Compound  Space group  Functional  Remark  Result
nickel titanium  Pnma  r²SCAN+rVV10  -  unit cell volume 105.8 Å³; number of formula units Z 4
GaAlAs2  P-3m1  PBEsol  -  unit cell volume 74.53 Å³; number of atoms in the cell 4; volume per atom 18.63 Å³
LaAl2Si2  P-3m1  BEEF-vdW  -  unit cell volume 109.0 Å³; number of atoms in the cell 5
Nb8Rh23Al  P4/mmm  r2SCAN  -  unit cell volume (Z = 1) 463.4 Å³
Nb2Si  I4/mcm  r2SCAN  -  unit cell volume (Z = 4) 195.2 Å³; volume per atom 16.27 Å³
Fe4O5  Cmcm  PBEsol  -  unit cell volume (36 atoms) 339.8 Å³
BeCdHg2Te4  I-4  GAM  -  unit cell volume (Z = 2) 552.9 Å³
Li3GaSn2  I41/amd  r2SCAN  -  unit cell volume (24 atoms) 453.1 Å³; volume per atom 18.88 Å³
CaInP  P3m1  BLYP+D3  -  unit cell volume 79.33 Å³; number of atoms in the cell 3
A15 V3Sn  -  SevenNet-l3i5 (machine-learned potential)  -  unit cell volume (Z = 2) 122.3 Å³
MoNbTe4  P-6m2  LDA  -  unit cell volume (6 atoms) 146.4 Å³
LiSrAl  P-6m2  PBE  -  unit cell volume (Z = 1) 84.72 Å³; volume per atom 28.24 Å³
ScMn6GaGe5  P-6m2  PBE  -  unit cell volume 184.3 Å³; number of formula units Z 1
perovskite potassium magnesium trifluoride  Pm-3m  PBEsol  -  unit cell volume (5 atoms) 63.60 Å³
CdHgSe2  P3m1  PBEsol  -  unit cell volume 114.3 Å³; number of formula units Z 1
Ru6Al5Sn  Cmmm  PBEsol  -  unit cell volume (24 atoms) 328.9 Å³
K2SnAs2  Ibam  r2SCAN  -  unit cell volume (20 atoms) 679.3 Å³
trinickel silicide  Pm-3m  r²SCANh  -  unit cell volume (4 atoms) 41.12 Å³; volume per atom 10.28 Å³
MgCd2CoO4  R3m  CHGNet 0.3.0 (machine-learned potential)  not the ground state  unit cell volume (hexagonal axes) 348.9 Å³; number of formula units Z 3; volume per atom 14.54 Å³
ordered Mg0.5Zn0.5Se  P-4m2  PBEsol  -  unit cell volume (4 atoms) 96.98 Å³
InGaAlP3  Cm  RPBE+D3  -  unit cell volume (Z = 2) 269.2 Å³
tantalum monoarsenide  I41md  optB88-vdW  -  unit cell volume (Z = 4) 142.0 Å³; volume per atom 17.75 Å³
CaZn2AlSi  I-4m2  LDA  -  unit cell volume 172.6 Å³; number of atoms in the cell 10
KMn2S2  I4/mmm  PBEsol  -  unit cell volume 168.8 Å³; number of formula units Z 2
Cs2MgPb4  Imm2  PBE  -  unit cell volume 743.4 Å³; number of formula units Z 2
zirconium  P63/mmc  r2SCAN  -  unit cell volume 94.36 Å³; number of atoms in the cell 4
ZrSeS  P3m1  optB88-vdW  -  unit cell volume (Z = 1) 73.02 Å³
RbYIn2Cl6  R3  PBEsol  -  unit cell volume (hexagonal axes, 30 atoms) 1004 Å³
SiGe  Pmma  rSCAN  -  unit cell volume 85.59 Å³; number of formula units Z 2; volume per atom 21.40 Å³
Hg3O2Cl2  P21/c  r²SCAN+D4  -  unit cell volume 274.3 Å³; number of atoms in the cell 14
RuRh2Pt  P4/mmm  r2SCAN  -  unit cell volume (4 atoms) 56.17 Å³
Zn2InBi2  I4/mmm  LDA  -  unit cell volume (10 atoms) 246.8 Å³